GGA-PBE gives rock-salt lithium chloride a cell volume of 136.5 Å³ and a number of atoms in the cell of 8.
DFT-LDA gives GaHgS₂ (#187) a cell volume (Z = 2) of 190.1 Å³.
r2SCAN meta-GGA predicts that Gd2MoO5 (P2/m) has a cell volume of 438.1 Å³ and a number of formula units Z of 4.
r2SCAN meta-GGA predicts that Rh₅Ti₃ (#55) has a cell volume (Z = 2) of 230.3 Å³.
PBE+D3(BJ) gives 2H-SnS2 (P-3m1) a cell volume (3 atoms) of 67.54 Å³.
r2SCAN meta-GGA predicts that Ir₈Eu₄As₇ (#11) has a cell volume (38 atoms) of 723.1 Å³.
r2SCAN meta-GGA predicts that PdTi₆As₂ (#189) has a cell volume of 145.9 Å³ and a number of formula units Z of 1.
PET-OMat-S (machine-learned potential) predicts that Al₅As₄Sb (#82) has a cell volume (20 atoms) of 495.2 Å³.
GGA-PBEsol predicts that hexagonal nickel monoselenide has a cell volume (4 atoms) of 58.93 Å³.
r2SCAN meta-GGA predicts that defect chalcopyrite zinc gallium sulfide (#82) has a cell volume (14 atoms) of 293.4 Å³.
PET-OMat-S (machine-learned potential) predicts that NiPdZr₂Si₄ (#6) has a cell volume of 127.4 Å³ and a number of formula units Z of 1.
vdW-DF-cx predicts that AlInO₃ (#167) has a cell volume (hexagonal axes) of 303.5 Å³ and a number of atoms in the cell of 30.
r2SCAN meta-GGA predicts that InMg₆NaS₈ (#225) has a cell volume of 1169 Å³ and a number of atoms in the cell of 64.
PET-OMat-S (machine-learned potential) predicts that In₃Al₂LaTe₆ (#8) has a cell volume (Z = 2) of 772.7 Å³.
r2SCAN+SOC predicts that Mo₅Ta₃ (#115) has a cell volume (8 atoms) of 131.0 Å³.
PBE+D3(BJ) gives TaReS4 (P-6m2) a cell volume (Z = 1) of 107.5 Å³.
HSE06 hybrid DFT gives Al₅NbTi₆ (#65) a cell volume of 387.9 Å³, a number of atoms in the cell of 24 and a volume per atom of 16.16 Å³.
r2SCAN meta-GGA gives VNbO₅ (#8) a cell volume (Z = 2) of 170.9 Å³.
r2SCAN meta-GGA gives Lu₂CaO₄ (#227) a cell volume of 845.5 Å³, a number of atoms in the cell of 56 and a volume per atom of 15.10 Å³.
LAK gives Pb₈Se₃S₅ (#10) a cell volume of 468.8 Å³ and a number of formula units Z of 1.
PET-OMat-S (machine-learned potential) predicts that SnFe₄Ti₂C (#166) has a cell volume (hexagonal axes, 24 atoms) of 292.7 Å³.
HSE06 hybrid DFT gives AlNiAgMg (#216) a cell volume of 237.5 Å³ and a number of atoms in the cell of 16.
GGA-PBE predicts that Pb₄TeS₃ (#221) has a cell volume of 235.8 Å³ and a number of formula units Z of 1.
MACE-MPA-0 (machine-learned potential) predicts that NiCo₄PdCu₂ (#123) has a cell volume (8 atoms) of 94.11 Å³ and a volume per atom of 11.76 Å³.
PBE+D4 predicts that arsenious sulfide (#12) has a cell volume (20 atoms) of 406.9 Å³.
PBE+U predicts that FeNi3Ge2O8 (P21/c) has a cell volume (Z = 2) of 313.6 Å³.
r2SCAN meta-GGA gives PtRh₂Co (#119) a cell volume (Z = 2) of 109.1 Å³.
r2SCAN meta-GGA predicts that copper monoxide (#131) has a cell volume (Z = 2) of 43.15 Å³.
GGA-PBEsol gives Ba3Ga4Pb2 (C2/m) a cell volume (18 atoms) of 556.6 Å³.
r2SCAN meta-GGA predicts that Li₃Se (#176) has a cell volume of 137.0 Å³ and a number of formula units Z of 2.
r2SCAN meta-GGA gives ZnPb₂F₆ (#138) a cell volume of 508.0 Å³, a number of formula units Z of 4 and a volume per atom of 14.11 Å³.
r2SCAN+rVV10 predicts that IrBi₂O₅ (#13) has a cell volume of 237.4 Å³, a number of atoms in the cell of 16 and a volume per atom of 14.84 Å³.